## Rb2KAg3Bi2 [R-3m]
MACE-MPA-0 (machine-learned potential) results
volume of the unit cell (hexagonal axes, 24 atoms): 852.9 Å³

## Ni8BC3 [P422]
HSE06 results
volume of the unit cell (12 atoms): 101.5 Å³

## HfCo2RuB [P4/mmm]
r2SCAN results
volume of the unit cell: 61.10 Å³
number of atoms in the cell: 5

## HfVO4 [Pmc21]
PET-OMat-S (machine-learned potential) results
volume of the unit cell (Z = 2): 223.4 Å³

## WMoTe4 [Cm]
PBE+D3(BJ) results
volume of the unit cell: 292.3 Å³
number of atoms in the cell: 12
volume per atom: 24.36 Å³

## Li3AsO4 [I-42m]
HSE06 results
volume of the unit cell: 166.5 Å³
number of formula units Z: 2

## MoSi2 [P6/mmm]
PET-MAD-S 1.6 (machine-learned potential) results
volume of the unit cell (3 atoms): 40.53 Å³

## La2Sc2Sb2P [I4/mmm]
PET-OMat-S (machine-learned potential) results
volume of the unit cell (Z = 2): 390.6 Å³

## AgAlO2 [I-42d]
r2SCAN results
volume of the unit cell (Z = 4): 202.4 Å³
volume per atom: 12.65 Å³

## Ca3NS [P3m1]
r2SCAN results
volume of the unit cell: 121.2 Å³
number of formula units Z: 1

## BiSb3Te6 [R3m]
LDA results
volume of the unit cell (hexagonal axes, Z = 3): 954.1 Å³

## Ag2Cu2O3 [I41/amd]
r²SCAN+rVV10 results
volume of the unit cell: 364.3 Å³
number of atoms in the cell: 28

## wurtzite InAs
r2SCAN results
volume of the unit cell (4 atoms): 114.0 Å³
volume per atom: 28.50 Å³

## Na6MnV2F18 [P1]
PBE+U results
volume of the unit cell (Z = 1): 378.3 Å³

## Ca3AsN [Pm-3m]
r2SCAN results
volume of the unit cell (5 atoms): 106.4 Å³

## BP [Fm-3m]
PET-MAD-S 1.6 (machine-learned potential) results
volume of the unit cell (8 atoms): 77.21 Å³
volume per atom: 9.651 Å³

## GdPdBi [F-43m]
HSE06 results
volume of the unit cell (Z = 4): 303.8 Å³

## TiCo5 [Cmmm]
r2SCAN results
remark: doubtful
volume of the unit cell (12 atoms): 136.9 Å³
volume per atom: 11.41 Å³

## LaAu4Ge3 [P4/mmm]
HSE06 results
volume of the unit cell (Z = 1): 163.0 Å³

## La3Mn3Sb4 [Fdd2]
PBE results
volume of the unit cell (80 atoms): 2040 Å³
volume per atom: 25.50 Å³

## CsNa2TlCl4 [P2/m]
LDA results
volume of the unit cell: 213.1 Å³
number of atoms in the cell: 8
volume per atom: 26.64 Å³

## Mo2Ru5Cu [Amm2]
PET-OMAD-S (machine-learned potential) results
volume of the unit cell: 216.8 Å³
number of formula units Z: 2
volume per atom: 13.55 Å³

## ordered Ba1.5Sr2.5CaZn [Imm2]
PBEsol results
volume of the unit cell: 1039 Å³
number of atoms in the cell: 24

## Li2Ca6Sc4O11 [R-3m]
PBEsol results
volume of the unit cell (hexagonal axes): 885.3 Å³
number of atoms in the cell: 69